Simulation summary

r2SCAN+U run on LiFeGe2O6 in C2/c, 300 K finished: cubic anharmonic force as a percentage of the harmonic force at classical thermal displacements = 16, four-phonon percentage of the total scattering rate of heat-carrying phonons = 10, percent of lattice heat conduction due to interband phonon tunneling = 8
r2SCAN meta-GGA run on barium molybdenum oxide (Ba3MoO6) in R-3, 300 K finished: κ_lat = 2.6 W m⁻¹ K⁻¹, k_L (no isotope scattering) = 2.6 W m⁻¹ K⁻¹, polycrystalline lattice thermal conductivity (100 nm grain size) = 1.8 W m⁻¹ K⁻¹, lattice contribution to the thermal diffusivity = 1.4 mm²/s, isochoric heat capacity per unit volume = 1.89 MJ/(m³ K), mode-heat-capacity-weighted average anharmonic linewidth as a percentage of frequency = 3.8
HSE06 hybrid DFT run on silver manganese chloride (AgMnCl4) in C2/c finished: max. abs. magnetic moment per Mn atom (within atomic spheres) = 3.79 μ_B
r2SCAN+U run on manganese indium protactinium oxide (MnIn2PaO6) in R3 finished: ⟨V_Bader⟩(Mn) = 10.8 Å^3, ⟨V_Bader⟩(In) = 12.4 Å^3, ⟨V_Bader⟩(Pa) = 17.4 Å^3, ⟨V_Bader⟩(O) = 13.7 Å^3
r2SCAN+rVV10 with HSE06 band edges run on In2Te2Se in Cc, hydrogen interstitial, optimal growth conditions for forming the defect finished: formation energy (E_F = E_g/2) = 1.04 eV
r2SCAN meta-GGA run on barium praseodymium zinc sulfide (BaPr2ZnS5) in I4/mcm finished: ratio of bulk modulus to shear modulus = 1.81, longitudinal elastic wave velocity (v_l) = 4.80 km s⁻¹, transverse elastic wave velocity v_t = 2.71 km s⁻¹, average sound velocity = 3.01 km s⁻¹, Debye temperature = 311 K, minimum phonon thermal conductivity = 0.68 W m⁻¹ K⁻¹
r2SCAN+rVV10 run on AgIn2AsS2 in I-4m2 finished: ΔE_f = -0.46 eV/atom
r2SCAN with spin–orbit coupling run on barium platinum uranium oxide (BaPtUO6) in P-31c finished: valence-band spin-splitting energy = 0.00 meV, k-linear spin-splitting coefficient of the valence band = 0.00 eV Å, conduction-band spin splitting = 0.00 meV, SOC-induced spin-splitting parameter α (conduction band) = 0.00 eV Å
r2SCAN meta-GGA run on Zr3AuO in Cmcm finished: CIELAB lightness L* = 80, CIELAB a* (+ red, − green) = -2, yellowness (b*) = 4, chroma in the CIE L*a*b* colour space = 4
SG4 run on Pt-Sn compound Pt3Sn4 in C2/m finished: volume per atom = 20.4 Å3/atom
r2SCAN meta-GGA run on Ta-Mo-Pd compound TaMoPd4 in Pmmm finished: shear modulus μ = 95.2 GPa, modulus of elasticity in tension = 251 GPa, Poisson's coefficient ν = 0.32, mass per unit volume = 12.8 g/cc, bulk modulus of elasticity = 233 GPa, A_U = 0.89
r2SCAN meta-GGA run on Sr2Ni4GeP3 in P4mm finished: ΔE_f = -0.78 eV/atom
r2SCAN meta-GGA run on Dy3GaS6 in Cmc21, (110) surface, ending in S over Dy, S and S (remark: 4f levels left out) finished: filled surface-state position with respect to the VB maximum = 0.86 eV, direction-averaged surface stress (tensile positive) = 0.4 N/m
r2SCAN meta-GGA run on Mg-Fe-Rh-Pt compound MgFeRhPt in F-43m finished: magnitude of m_s(Fe) with SOC = 3.49 μ_B, magnitude of m_s(Rh) with SOC = 0.70 μ_B, magnitude of m_s(Pt) with SOC = 0.33 μ_B, total m_s (with SOC) = 4.39 μB per formula unit
r2SCAN meta-GGA run on Ti-Ta-Ru compound Ti5TaRu6 in Immm finished: ⟨V_Bader⟩(Ti) = 9.2 Å^3, ⟨V_Bader⟩(Ta) = 13.2 Å^3, ⟨V_Bader⟩(Ru) = 19.4 Å^3
r2SCAN+rVV10 run on orthorhombic GeS(100) deposited on rhombohedral Ga2O3(0001) finished: work of separation W_sep = 0.709 J m⁻², d_min (film–substrate) = 1.95 Å, potential step due to the interface dipole = -0.209 eV